Computed values

Formula	Symmetry	System	Theory	Remark	Result
wurtzite BeO	P63mc	vacancy of O next to a vacancy of O	hybrid DFT (HSE06)	-	(−/2−) double acceptor level above the valence band 7.95 eV; (−/2−) double acceptor level below the conduction band 1.63 eV
stannite-type GaZn2CuS4	-	N substituting for S (N_S)	hybrid DFT (HSE06)	further charges may be stable	(0/−) acceptor level above the valence band 0.54 eV; (0/−) acceptor level below the conduction band 2.09 eV